DFT results

Formula & Symmetry & Functional & Result \\
\hline
In & I4/mmm & r²SCAN & unit cell volume (2 atoms) 52.55 Å³ \\
Ag2CuTeSe4 & I-4, #82 & r2SCAN+rVV10 & unit cell volume (Z = 2) 413.9 Å³ \\
Sr3ZnNb2O9 & P-3m1 & r²SCAN & unit cell volume (15 atoms) 194.2 Å³ \\
AlB2As3 & P3m1, #156 & LDA & unit cell volume (12 atoms) 196.8 Å³ \\